First-principles data

With GGA-PBEsol, we obtain for Zr3Cu (space group P4/mmm) a unit cell volume of 78.07 Å³ and a number of formula units Z of 1.
With r²SCAN, we obtain for NaCa3GaSb2Te2 (space group P21/c) a cell volume (Z = 4) of 1096 Å³.